DFT results

Crystal, Symmetry, Theory, Result
O5 V2, Pbam, r2SCAN, stiffness coefficient c44 40.7 GPa; stiffness coefficient c55 8.7 GPa; stiffness coefficient c66 42.7 GPa
CsCl-type LaTl, Pm-3m, r2SCAN, stiffness coefficient c11 62.2 GPa; stiffness coefficient c12 46.8 GPa; stiffness coefficient c44 29.9 GPa
Ba4 Cu3 In1, Pmm2, r2SCAN, stiffness coefficient c44 7.3 GPa; stiffness coefficient c55 10.3 GPa; stiffness coefficient c66 3.7 GPa
ordered FeCoNiGa0.5Al0.5, P-4m2, r2SCAN, stiffness coefficient c11 337 GPa; stiffness coefficient c12 51.1 GPa; stiffness coefficient c13 156 GPa; stiffness coefficient c33 233 GPa; stiffness coefficient c44 144 GPa; stiffness coefficient c66 40.4 GPa
Pt2 Ti5 V1, P-4m2, r2SCAN, stiffness coefficient c11 295 GPa; stiffness coefficient c12 110 GPa; stiffness coefficient c13 99.1 GPa; stiffness coefficient c33 262 GPa; stiffness coefficient c44 68.2 GPa; stiffness coefficient c66 70.7 GPa
Ir2 Nb1 Zn1, I4/mmm, r2SCAN, stiffness coefficient c11 332 GPa; stiffness coefficient c12 215 GPa; stiffness coefficient c13 224 GPa; stiffness coefficient c33 371 GPa; stiffness coefficient c44 127 GPa; stiffness coefficient c66 174 GPa
As2 Co1 Sr1 V1, I-4m2, r2SCAN, stiffness coefficient c11 128 GPa; stiffness coefficient c12 24.0 GPa; stiffness coefficient c13 47.2 GPa; stiffness coefficient c33 92.4 GPa; stiffness coefficient c44 19.1 GPa; stiffness coefficient c66 38.4 GPa
B1 Hf4 N2, Cmcm, r2SCAN, stiffness coefficient c11 383 GPa; stiffness coefficient c12 136 GPa; stiffness coefficient c13 131 GPa; stiffness coefficient c22 376 GPa; stiffness coefficient c23 144 GPa; stiffness coefficient c33 393 GPa
AlPS4, I222, r²SCAN+rVV10 and r²SCAN, stiffness coefficient c44 10.0 GPa; stiffness coefficient c55 8.2 GPa; stiffness coefficient c66 2.3 GPa
BaZnSi3O8, P-1, r2SCAN, stiffness coefficient c11 136 GPa; stiffness coefficient c12 43.4 GPa; stiffness coefficient c13 51.6 GPa; stiffness coefficient c22 190 GPa; stiffness coefficient c23 73.9 GPa; stiffness coefficient c33 114 GPa
Ag1 Ni1 Zn4, C2/m, r2SCAN, stiffness coefficient c44 71.7 GPa; stiffness coefficient c55 51.5 GPa; stiffness coefficient c66 77.0 GPa; stiffness coefficient c15 -20.8 GPa; stiffness coefficient c25 -8.1 GPa; stiffness coefficient c35 30.9 GPa
Fe1 Ni2 O6 Ta1, R3, r²SCAN+U, stiffness coefficient c15 -0.1 GPa
Fe1 Ni1 O3, R3, r²SCAN+U, stiffness coefficient c15 3.2 GPa
C2H6N4O4PRb, Fdd2, r²SCAN+rVV10, stiffness coefficient c44 11.8 GPa; stiffness coefficient c55 13.5 GPa; stiffness coefficient c66 24.7 GPa
Cu3 F4 H8 N2 O12 P4, P21/c, r²SCAN+rVV10, stiffness coefficient c11 52.4 GPa; stiffness coefficient c12 28.2 GPa; stiffness coefficient c13 30.0 GPa; stiffness coefficient c22 96.9 GPa; stiffness coefficient c23 38.5 GPa; stiffness coefficient c33 75.4 GPa
Ag1 Zr4, I4/mmm, r2SCAN, stiffness coefficient c11 160 GPa; stiffness coefficient c12 46.4 GPa; stiffness coefficient c13 85.4 GPa; stiffness coefficient c33 129 GPa; stiffness coefficient c44 57.9 GPa; stiffness coefficient c66 28.3 GPa
As2 F12 Pd1, P-1, r²SCAN+rVV10, stiffness coefficient c44 19.4 GPa; stiffness coefficient c55 18.1 GPa; stiffness coefficient c66 14.5 GPa; stiffness coefficient c14 3.9 GPa; stiffness coefficient c15 -0.1 GPa; stiffness coefficient c16 3.5 GPa
Sc6AuAl5, Cmmm, r2SCAN, stiffness coefficient c11 167 GPa; stiffness coefficient c12 7.2 GPa; stiffness coefficient c13 85.2 GPa; stiffness coefficient c22 166 GPa; stiffness coefficient c23 82.0 GPa; stiffness coefficient c33 90.4 GPa
C26H22N6, P-1, r²SCAN+rVV10, stiffness coefficient c24 -1.2 GPa; stiffness coefficient c25 0.4 GPa; stiffness coefficient c26 -3.5 GPa; stiffness coefficient c34 -5.3 GPa; stiffness coefficient c35 -3.1 GPa; stiffness coefficient c36 1.6 GPa
F1 In1 O3 Se1, P-1, r2SCAN, stiffness coefficient c24 -0.4 GPa; stiffness coefficient c25 0.0 GPa; stiffness coefficient c26 -1.4 GPa; stiffness coefficient c34 -15.3 GPa; stiffness coefficient c35 -17.2 GPa; stiffness coefficient c36 10.3 GPa
PtAg2Zn, P4/mmm, r2SCAN, stiffness coefficient c11 184 GPa; stiffness coefficient c12 138 GPa; stiffness coefficient c13 119 GPa; stiffness coefficient c33 186 GPa; stiffness coefficient c44 66.1 GPa; stiffness coefficient c66 69.7 GPa
Mg3 Ni1 Pd2, P4/mmm, r2SCAN, stiffness coefficient c11 123 GPa; stiffness coefficient c12 79.8 GPa; stiffness coefficient c13 99.0 GPa; stiffness coefficient c33 112 GPa; stiffness coefficient c44 69.6 GPa; stiffness coefficient c66 61.2 GPa
Ba3 In9 Zn2, Immm, r2SCAN, stiffness coefficient c44 23.6 GPa; stiffness coefficient c55 18.9 GPa; stiffness coefficient c66 25.4 GPa
Co3 Cs4 F10, P-1, r²SCAN+U, stiffness coefficient c45 0.1 GPa; stiffness coefficient c46 0.0 GPa; stiffness coefficient c56 0.0 GPa
C3 Ce2 Mo2, C2/m, r2SCAN, stiffness coefficient c46 -10.2 GPa
Bi1 La1 O2 Te1, I4mm, r2SCAN, stiffness coefficient c11 151 GPa; stiffness coefficient c12 45.7 GPa; stiffness coefficient c13 41.3 GPa; stiffness coefficient c33 97.9 GPa; stiffness coefficient c44 2.3 GPa; stiffness coefficient c66 50.9 GPa
O7 Sc1 Si2 Y1, C2, r2SCAN, stiffness coefficient c44 77.4 GPa; stiffness coefficient c55 91.6 GPa; stiffness coefficient c66 60.5 GPa; stiffness coefficient c15 -11.9 GPa; stiffness coefficient c25 43.0 GPa; stiffness coefficient c35 17.9 GPa
N8 Ru3 Sr8, C2/m, r2SCAN, stiffness coefficient c11 108 GPa; stiffness coefficient c12 38.9 GPa; stiffness coefficient c13 45.6 GPa; stiffness coefficient c22 147 GPa; stiffness coefficient c23 41.9 GPa; stiffness coefficient c33 113 GPa
Be13 Zr1, Fm-3c, r2SCAN, stiffness coefficient c11 338 GPa; stiffness coefficient c12 21.7 GPa; stiffness coefficient c44 130 GPa
Mg5ZrAu4, P4/mmm, r2SCAN, stiffness coefficient c11 116 GPa; stiffness coefficient c12 66.3 GPa; stiffness coefficient c13 73.9 GPa; stiffness coefficient c33 105 GPa; stiffness coefficient c44 61.0 GPa; stiffness coefficient c66 46.9 GPa
Y4PdTe2Se, P2/m, r²SCAN+rVV10, stiffness coefficient c11 109 GPa; stiffness coefficient c12 39.9 GPa; stiffness coefficient c13 47.2 GPa; stiffness coefficient c22 116 GPa; stiffness coefficient c23 52.3 GPa; stiffness coefficient c33 99.8 GPa
Au2 Ba2 Zn3, C2/m, r2SCAN, stiffness coefficient c44 28.1 GPa; stiffness coefficient c55 18.2 GPa; stiffness coefficient c66 14.0 GPa; stiffness coefficient c15 -4.3 GPa; stiffness coefficient c25 -0.1 GPa; stiffness coefficient c35 3.3 GPa